Computed values

According to PET-MAD-S 1.6+D3(BJ) (machine-learned potential), Na₃LuBr₆ [R3] has a volume of the unit cell (hexagonal axes) of 878.5 Å³, a number of atoms in the cell of 30 and a volume per atom of 29.28 Å³.
At the DFT (r2SCAN) level, HfNI [Pmmn] shows a volume of the unit cell (6 atoms) of 148.4 Å³.
At the MACE-MPA-0 (machine-learned potential) level, Sr₃Nb₂TiO₉ [P3̄m1] shows a cell volume V (15 atoms) of 197.5 Å³.
According to r²SCAN+rVV10, La₅IrSe₄ [I4/mmm] has a cell volume V of 558.6 Å³ and a number of atoms in the cell of 20.
According to SevenNet-0 (machine-learned potential), InAsAl₂N₄ [P4̄2m] has a unit cell volume of 103.2 Å³ and a number of atoms in the cell of 8.
At the r²SCAN+rVV10 level, PaUO₄Cl₂ [Cm] shows a conventional cell volume (16 atoms) of 309.1 Å³ and a volume per atom of 19.32 Å³.
According to PBEsol+D3(BJ), vacancy-ordered double perovskite Cs₂SnCl₆ [Fm3̄m] has a unit-cell volume of 1020 Å³ and a number of atoms in the cell of 36.
At the r²SCAN+rVV10 level, La6PtSe2S3 [C2/m] shows a unit cell volume of 640.8 Å³ and a number of atoms in the cell of 24.
According to DFT (PBEsol), HfNbSi [Pnma] has a unit cell volume (Z = 4) of 207.2 Å³.
According to hybrid DFT (HSE06), LiCuH2 [P-4m2] has a cell volume V of 34.16 Å³ and a number of formula units Z of 1.
According to DFT (r2SCAN), NaNpS2 [I41/amd] has a conventional cell volume of 381.6 Å³ and a number of atoms in the cell of 16.
At the DFT (r2SCAN) level, tetragonal YOF [P4/nmm] shows a unit cell volume (Z = 2) of 80.09 Å³.
According to DFT (r2SCAN), Sc₄Ta₂C₅ [C2/m] has a volume of the conventional unit cell of 291.9 Å³ and a number of atoms in the cell of 22.
According to PET-OMAD-S (machine-learned potential), YTaS2 [R-3m] has a volume of the unit cell (hexagonal axes, 12 atoms) of 209.7 Å³.
At the DFT (r2SCAN) level, Sc₃C₄ [P4/mmm] shows a volume of the conventional unit cell (Z = 1) of 84.49 Å³.
According to hybrid DFT (HSE06), Nb₂WMo [Fm3̄m] has a unit cell volume of 264.2 Å³ and a number of formula units Z of 4.
According to DFT (r2SCAN), CsCl-type LiAg has a unit-cell volume (2 atoms) of 31.16 Å³ and a volume per atom of 15.58 Å³.
At the DFT (r2SCAN) level, Ta₅V₂ [R3̄m] shows a unit cell volume (hexagonal axes, 21 atoms) of 352.6 Å³.
According to DFT (PBEsol), LiMn₂P₂ [I4/mmm] has a cell volume V (Z = 2) of 129.4 Å³.
At the PET-OMAD-S+D3(BJ) (machine-learned potential) level, CsPbAs [R3m] shows a unit cell volume (hexagonal axes, Z = 3) of 307.4 Å³ and a volume per atom of 34.16 Å³.
At the hybrid DFT (HSE06) level, Pb2InTaO6 [Fm-3m] shows a unit-cell volume of 550.0 Å³, a number of formula units Z of 4 and a volume per atom of 13.75 Å³.
According to r²SCAN+rVV10, HfNbONS2 [P21] has a volume of the conventional unit cell (36 atoms) of 528.5 Å³.
According to DFT (PBEsol), Ru₅Pt₂Ni [R3̄m] has a conventional cell volume (hexagonal axes, Z = 3) of 330.8 Å³.
At the hybrid DFT (HSE06) level, KTaO₃ [Pm3̄m] shows a cell volume (5 atoms) of 63.35 Å³ and a volume per atom of 12.67 Å³.
According to vdW-DF-cx, Th3P4-type Zr₃N₄ has a volume of the unit cell (28 atoms) of 303.8 Å³.
According to r²SCAN+rVV10, C₁₁H₁₈O₃ [P2₁] has a unit cell volume (64 atoms) of 518.4 Å³.
According to HSE03, FeN [I4/mmm] has a cell volume (4 atoms) of 37.93 Å³ and a volume per atom of 9.483 Å³.
According to r²SCAN+rVV10, AsPSeTe2 [R3m] has a unit-cell volume (hexagonal axes, 15 atoms) of 382.8 Å³.
At the r²SCAN+rVV10 level, Na₂Pb₃S₄ [C2/c] shows a conventional cell volume (Z = 4) of 1134 Å³.
At the DFT (PBE) level, CSi3 [R-3] (remark: doubtful: the cells may differ in a second way, such as a distortion that only some of them made, so their differences needn't come from the stated change) shows a unit cell volume (hexagonal axes, 24 atoms) of 326.3 Å³ and a volume per atom of 13.60 Å³.
According to SevenNet-0 (machine-learned potential), BaTl2W2O8 [R-3m] has a unit cell volume (hexagonal axes) of 770.8 Å³, a number of atoms in the cell of 39 and a volume per atom of 19.76 Å³.
At the r²SCAN+rVV10 level, ScIn₂W₂N₄ [R3̄m] shows a cell volume (hexagonal axes) of 349.9 Å³ and a number of formula units Z of 3.